Compound; Symmetry; Method; Unscreened free-electron (Drude) plasma energy [eV]; Minimum unscreened ħω_p over polarizations [eV]; Lowest plasmon energy [eV]; Opaque-surface solar absorptance α_sol [%]; Luminous transmittance T_lum for a 10 nm thin film [%]; Hyperbolic bandwidth [eV]
Nb2ScYGe2; P4mm; r2SCAN; 3.55; 2.36; 16.82; 48; 22; 0.00